Computed values

C14H22CoN4O12 (P-1) was studied in r2SCAN+rVV10, where its hole eff. mass (12° from [1−10]) equals 36 m_e.

Tl$_{2}$RbAsF$_{6}$ (Fm-3m) was studied in PBEsol, where its minimum optical phonon frequency ω$_{min}$ at the Γ point (imaginary modes negative) equals -101.8 cm^-1.

Cu$_{2}$Au$_{7}$Ga$_{2}$ (C2/m) was studied in r2SCAN, where its V$_{zz}$(Cu) equals 1.92 ×10²¹ V/m², its Cu quadrupolar asymmetry parameter η$_{Q}$ equals 0.74, its absolute value of the nuclear quadrupole coupling constant of copper equals 10.2 MHz, its highest Cu NQR frequency equals 5.55 MHz, its V$_{zz}$(Ga) equals 3.72 ×10²¹ V/m² and its Ga quadrupolar asymmetry parameter η$_{Q}$ equals 0.95.

Within optPBE-vdW, InGa$_{2}$Te$_{3}$ (C2/m) is found to have a volume per atom of 34.1 Å³ per atom.

rubidium hexafluorohafnate(IV) (Rb$_{2}$HfF$_{6}$) (P4$_{2}$/mnm) was studied in r2SCAN, where its E$_{coh}$ (SOC) equals 5.09 eV/atom.

La5S8 (I-4) was studied in r2SCAN+rVV10, where its La 5d partial density of states at the Fermi level per eV per La atom equals 0.16, its La 4f partial density of states at the Fermi level per eV per La atom equals 0.065 and its S 3p partial density of states at the Fermi level per eV per S atom equals 0.77.

Within r2SCAN, the 193Ir Mössbauer spectrum of Fe$_{3}$IrP$_{2}$ (Pmc2$_{1}$) is found to have an Ir IS vs. Ir metal of -1.08 mm/s.

Within r2SCAN+rVV10, Sn$_{2}$TeI$_{2}$ (R-3m) is found to have a mean net atomic charge of Sn from Bader analysis of 0.84 e, a mean net atomic charge of Te from Bader analysis of -0.75 e and a mean net atomic charge of I from Bader analysis of -0.47 e.

Within r2SCAN, Sr$_{2}$RhAu (Amm2) is found to have a V$_{zz}$(Rh) of 2.97 ×10²¹ V/m².

Li3N (P6/mmm) (+2% biaxial strain in the (0001) plane, other dimensions held) was studied in r2SCAN+D4, where its computed minimum vertical band gap equals 1.669 eV.

Within HSE06, Ag3I2F (Cmcm) is found to have a computed E$_{g}$ (direct) of 3.17 eV, a computed band gap with SOC of 2.58 eV and a computed spin-orbit-corrected direct band-gap energy of 3.03 eV.

Within HSE06, selenium on the molybdenum site in 2H-molybdenum(IV) selenide (remark: further charges may be stable; The perfect crystal gains by a distortion that a defect or a carrier set off in another calculation, so it is probably unstable at 0 K, and these numbers are for the undistorted form) is found to have a (0/-1) CTL above the VBM of 0.76 eV and a (0/-1) CTL below the CBM of 0.72 eV.